First-principles data

Formula  Space group  Case  observed  Method  Remark  Result
zinc-blende gallium monophosphide  F-43m  +1.6% biaxial strain in the (001) plane  unstrained GaP (F-43m): thermal conductivity = 110 W/(m K) (300 K), thermal conductivity = 0.8 W/(cm K); unstrained GaP (zincblende, F-43m): thermal conductivity = 110 W/(m K) (298 K)  PET-OMAD-S (machine-learned potential)  -  mean lattice thermal conductivity at 300 K 93.31 W/(m K); lattice thermal conductivity across the c axis at 300 K 95.00 W/(m K); lattice thermal conductivity along the c axis at 300 K 89.92 W/(m K); mean lattice thermal conductivity at 300 K with a single isotope of each element 102.9 W/(m K)
Cr2 F15 Li9  P-3  -  -  r2SCAN+U  the magnetic order is undecided  magnetic moment 0.23 μB per atom
Ca2 Hg1 N1  Cmcm  -  -  r2SCAN+rVV10  -  least plasma energy over polarisations 1.05 eV; share of sunlight that a flat surface absorbs 57 %; plasmonic quality −ε1/ε2 at 1550 nm 2.14; reflectance at 1550 nm 58 %; transmittance of daylight through a film 10 nm thick 48 %; contrast of the reflectance between polarisations at 1550 nm 71 points
F12 Fe3 Mg1 Na4  Im-3m  -  -  r2SCAN  -  largest spin moment on one atom 3.710 μB
Ti2Nb3Pt3B  P63/mcm  -  -  r2SCAN  -  magnetic moment 0.00 μB per atom
Ga1 Ti1 Y1  P4/nmm  -  -  r2SCAN  -  bulk modulus 78 GPa
CsCaLuF6  F-43m  -  -  r2SCAN  -  magnetic moment 0.00 μB per atom
Fe6 Ge1 Pt1  P4/mmm  -  -  SevenNet-l3i5 (machine-learned potential)  doubtful: it relaxed to a cell whose proportions differ from the given one's by over 8%; without LO-TO splitting  highest zone-center phonon 229 cm⁻¹
Cd2 S2 Se1 Zn1  Imm2  (010) surface, 8.3 Å film  -  Stillinger-Weber (force field)  -  surface energy 0.93 J/m²
F4 Fe2 Mn1 O2  Pbcn  -  -  r2SCAN+U  -  density 4.45 g/cm³; energy above competing phases -11 meV/atom
Cd6 S3 Se2 Te1  Cm  +0.8% uniaxial strain along [010]  -  PBE  -  theoretical band gap 0.47 eV
Ac3 Cu2 Ge4  C2/m  -  -  r2SCAN  -  bulk modulus 77 GPa
KCH3  P63mc  -  -  r2SCAN  -  density 1.43 g/cm³; energy above competing phases 78 meV/atom; cohesive energy 3.27 eV/atom
Ba1 Ge3  P63/mmc  -  -  r2SCAN, from the Fermi surface  -  mean plasma frequency 5.83 eV
B2 Te5  I4/m  point defect Cu_i^{0}, 28-atom cell, Te-rich  -  PET-MAD-S 1.6+D3(BJ) (machine-learned potential)  -  formation energy 0.30 eV
Sb2Se3  Pnma  sheet, 2 layers  -  PET-OMAD-S+D3(BJ) (machine-learned potential)  -  cleavage energy 0.85 J/m²
Ca2 Sb1  I4/mmm  -  -  LDA  -  theoretical band gap 0.00 eV
TiHfCAs  P4/mmm  -  -  SevenNet-0 (machine-learned potential)  -  lowest optical phonon at the zone centre (negative if imaginary) -215.6 cm⁻¹
cadmium difluoride (CdF2)  -  free-standing 2D crystal, two layers, parallel, F over a deeper F  -  LDA  -  binding energy of the two layers 0.299 J/m²
Na2BeB2O5  C2/c  -  -  r2SCAN  -  density 2.53 g/cm³; energy above competing phases -14 meV/atom; cohesive energy 5.81 eV/atom
NiRhBe2  Fm-3m  -  -  phonons alone in PBEsol, at 300 K  -  mean free path of electrons at 300 K 25.6 nm
B4 C4 Ta5 Zr1  R-3m  -  -  r2SCAN  -  density 12.30 g/cm³; energy above competing phases 10 meV/atom; cohesive energy 7.96 eV/atom; states at Fermi level 0.27 per eV per atom
rubidium chloride (RbCl)  Pm-3m  +3.6% uniaxial strain along [110], other dimensions held  -  SevenNet-l3i5 (machine-learned potential)  -  energy relative to the unstrained cell 3.272 meV/atom; uniaxial stress, positive in tension 0.862 GPa
SrLu2O4  Fd-3m  -  -  DD-r2SCANH with spin-orbit coupling  -  excess of the least direct gap over the band gap by DD-r2SCANH 0.26 eV
Mn3 Rh4 V1  Im-3m  -  -  r2SCAN  -  density 9.38 g/cm³; cohesive energy 4.96 eV/atom; states at Fermi level 0.55 per eV per atom
Mg1 O2 Zn1  P3m1  -1% biaxial strain in the (0001) plane  -  PET-OMat-S (machine-learned potential)  -  energy relative to the unstrained cell 1.585 meV/atom; mean in-plane stress, positive in tension -2.053 GPa
β-rhenium(IV) oxide  -  -  -  r2SCAN  -  largest atomic moment 0.33 μB; magnetisation 0.00 T; lead of parallel spins over the best other order -25 meV per magnetic atom
Ag2 Pb1 S2  P-3m1  on the lattice of BaAg2S2  -  vdW-DF-C09  -  theoretical band gap 0.32 eV
Ni1 P1 V1  Pnma  double counting: fixed, kelvin: 600  -  PBEsol+DMFT at 600 K with a fixed double counting  -  magnetic ions' share of the states at the poorer edge of the gap by DMFT, taken as 0 if there is no gap or a wide band sets it 0.0 %
tetragonal rubidium calcium trifluoride  -  -  RbCaF3 (Pm-3m): band gap = 10.9 eV; RbCaF3 (cubic perovskite, Pm-3m): density = 3.429 g/cm³ (298 K, X-ray density)  r2SCAN0  -  theoretical least direct gap 10.11 eV; density 3.50 g/cm³; energy above competing phases -9 meV/atom
Rb1 S2 Y1  R-3m  -3% biaxial strain in the (0001) plane, other dimensions held  -  PET-OMat-S (machine-learned potential)  -  energy relative to the unstrained cell 17.50 meV/atom; mean in-plane stress, positive in tension -3.587 GPa
F4 Nb1 O1 Tl1  Pbcm  -  -  r2SCAN+rVV10  -  volume 15.7 Å³ per atom